First-principles data

According to r2SCAN+rVV10, a spinel MgIn2S4(100)/trigonal BaSb2O6(10-12) junction has a work per unit area to separate the interface into two free surfaces of 1.12 J/m², a shortest distance across the interface of 1.98 Å and an interfacial dipole energy of 1.91 eV.
According to r2SCAN+rVV10, Fd-3m YPt2(111) on P-3m1 Ge2Sb2Te5(0001) (remark: this method failed a lab check: work of separation) has a work per unit area to separate the interface into two free surfaces of 1.87 J/m².
At the r2SCAN+rVV10 level, a rhombohedral PdCoO2(01-15)/cubic MgTe2(100) junction (remark: this method failed a lab check: work of separation) shows a work per unit area to separate the interface into two free surfaces of 1.66 J/m².
At the r2SCAN+rVV10 level, I4/mcm Zr2Ni(110) on P21/m TiS3(10-1) (remark: this method failed a lab check: work of separation) shows a work per unit area to separate the interface into two free surfaces of 4.23 J/m².
According to r2SCAN+rVV10, a tetragonal LaOBr(001)/hexagonal MoSe2(0001) junction has a work per unit area to separate the interface into two free surfaces of 0.243 J/m², a shortest distance across the interface of 3.72 Å and an interfacial dipole energy of 0.00242 eV.
At the r2SCAN+rVV10 level, a monoclinic CuAl(001)/hexagonal WC(10-10) junction shows a work per unit area to separate the interface into two free surfaces of 3.61 J/m², a shortest distance across the interface of 2.07 Å and a ΔΦ (film relative to the substrate) of -1.40 eV.
At the r2SCAN+rVV10 level, a cubic FeCo(110)/tetragonal GeO2(110) junction (remark: this method failed a lab check: work of separation) shows a work per unit area to separate the interface into two free surfaces of 1.85 J/m².
According to r2SCAN+rVV10, a monoclinic As2Te3(201)/orthorhombic K2PtS2(011) junction, coincidence cell 2 has a work per unit area to separate the interface into two free surfaces of 0.262 J/m², a shortest distance across the interface of 3.29 Å and an interfacial dipole energy of 1.08 eV.
At the r2SCAN+rVV10 level, an orthorhombic ScGe2(001)/hexagonal Pt2Ge(11-21) junction shows a work per unit area to separate the interface into two free surfaces of 2.91 J/m², a shortest distance across the interface of 2.41 Å and a ΔΦ (film relative to the substrate) of -1.03 eV.
According to r2SCAN+rVV10, Fm-3m CsH(110) on Fd-3m Si(110) has a work per unit area to separate the interface into two free surfaces of 1.08 J/m², a shortest distance across the interface of 1.53 Å and an interfacial dipole energy of -3.56 eV.
According to r2SCAN+rVV10, Fd-3m YNi2(110) on I4/m Ti5Se4(110) has a work per unit area to separate the interface into two free surfaces of 2.22 J/m², a shortest distance across the interface of 2.19 Å and a ΔΦ (film relative to the substrate) of 0.414 eV.
At the r2SCAN+rVV10 level, a spinel ZnAl2S4(111)/trigonal HfS2(0001) junction shows a work per unit area to separate the interface into two free surfaces of 0.53 J/m², a shortest distance across the interface of 2.58 Å and an interfacial dipole energy of 0.45 eV.
At the r2SCAN+rVV10 level, a hexagonal MoSe2(0001)/half-Heusler LiAlSi(110) junction shows a work per unit area to separate the interface into two free surfaces of 0.350 J/m², a shortest distance across the interface of 2.68 Å and an interfacial dipole energy of 0.455 eV.
According to r2SCAN+rVV10, a trigonal CaMg2N2(0001)/cubic HfO2(111) junction has a work per unit area to separate the interface into two free surfaces of 1.71 J/m², a shortest distance across the interface of 1.97 Å and an interfacial dipole energy of -0.976 eV.
At the r2SCAN+rVV10 level, a half-Heusler DyNiSb(110)/orthorhombic GeSe(100) junction, coincidence cell 2 shows a work per unit area to separate the interface into two free surfaces of 1.02 J/m², a shortest distance across the interface of 2.33 Å and an interfacial dipole energy of -0.337 eV.
According to r2SCAN+rVV10, P63/mmc Zr(0001) on Fm-3m LuS(100) has a work per unit area to separate the interface into two free surfaces of 2.23 J/m², a shortest distance across the interface of 2.62 Å and a ΔΦ (film relative to the substrate) of 2.00 eV.
According to r2SCAN+rVV10, Pm-3m TmMg(110) on Pm-3n Cr3Si(110) has a work per unit area to separate the interface into two free surfaces of 3.41 J/m², a shortest distance across the interface of 2.65 Å and a ΔΦ (film relative to the substrate) of -0.37 eV.
According to r2SCAN+rVV10, a cubic KZnF3(110)/chalcopyrite MgGeAs2(110) junction has a work per unit area to separate the interface into two free surfaces of 0.953 J/m², a shortest distance across the interface of 1.81 Å and an interfacial dipole energy of -0.233 eV.
At the r2SCAN+rVV10 level, Fm-3m BaTe(100) on I-4 Cu2ZnSnS4(100) shows a work per unit area to separate the interface into two free surfaces of 0.458 J/m², a shortest distance across the interface of 2.51 Å and an interfacial dipole energy of -1.38 eV.
According to r2SCAN+rVV10, the Cu(111)–La2O3(0001) interface (remark: this method failed a lab check: a work of adhesion's change between two substrates) has a reversible work per unit area to separate the interface into two free surfaces of 1.00 J/m², a work of adhesion (capped at twice the metal surface energy) of 1.00 J/m² and a Young–Dupré contact angle of 118 °.
According to r2SCAN+rVV10, an orthorhombic YGe3(010)/zinc-blende AlSb(100) junction (remark: this method failed a lab check: work of separation) has a work per unit area to separate the interface into two free surfaces of 1.68 J/m².
At the r2SCAN+rVV10 level, an orthorhombic Cu3Ge(100)/fcc Au(111) junction shows a work per unit area to separate the interface into two free surfaces of 2.18 J/m², a shortest distance across the interface of 2.56 Å and a ΔΦ (film relative to the substrate) of -0.358 eV.
At the r2SCAN+rVV10 level, a cubic TiN(100)/orthorhombic Al4CO4(010) junction (remark: this method failed a lab check: work of separation) shows a work per unit area to separate the interface into two free surfaces of 0.920 J/m².
At the r2SCAN+rVV10 level, a cubic YSb(100)/hexagonal SrCuAs(10-10) junction (remark: this method failed a lab check: work of separation) shows a work per unit area to separate the interface into two free surfaces of 1.25 J/m².